DFT results

Crystal; Symmetry; System; Functional; Result
C₂₈H₂₀N₂O₄; P1̄; -; r2SCAN+rVV10; me* 10.00 m_0
ScCl₃; Pmmn; on the lattice of YCl3; rev-vdW-DF2; optical transition energy (median) 6.353 eV
MgHgZn₂Te₄; P3m1; -2% biaxial strain in the (0001) plane; r2SCAN; average volume per atom 30.7 Å^3/atom
PtGa; P2₁3; -; PBEsol + SOC; "plasma frequency ωp 2.8 eV; Fermi-surface rms of the electron group velocity 0.46 ×10⁶ m/s; density of states at the Fermi level for both spins 0.21 per eV per atom; λ 0.22; electron–phonon transport coupling constant λtr 0.23; median phonon energy weighted by α_tr²F(ω)/ω 10 meV"